DFT results

formula & space group & method & result \\
\hline
NiSr$_{2}$O$_{4}$ & Fd$\bar{3}$m & r2SCAN+U & local magnetic moment on Ni 2.02 Bohr magnetons; local magnetic moment on O 0.40 Bohr magnetons \\
Ba2YMoO6 & P21/c & r2SCAN+U & local magnetic moment on Mo 0.53 Bohr magnetons \\
GdTlFr$_{2}$F$_{6}$ & Fm$\bar{3}$m & r2SCAN & local magnetic moment on Gd 6.83 Bohr magnetons \\
PuMgSr$_{2}$S$_{5}$ & Cmc2$_{1}$ & r2SCAN & local magnetic moment on Pu 4.02 Bohr magnetons \\
Ga$_{3}$CoHf$_{3}$Ge$_{2}$ & P$\bar{6}$2m & r2SCAN & local magnetic moment on Hf 0.05 Bohr magnetons; local magnetic moment on Co 1.05 Bohr magnetons \\
Cu2AlF6 & Pnnm & r2SCAN+U & local magnetic moment on Cu 0.43 Bohr magnetons \\
La3Pd6Al2 & Im-3m & r2SCAN & local magnetic moment on La 0.09 Bohr magnetons; local magnetic moment on Pd 0.04 Bohr magnetons; local magnetic moment on Al 0.05 Bohr magnetons \\
CsCeP4O12 & P21 & r2SCAN+U & local magnetic moment on Ce 0.95 Bohr magnetons \\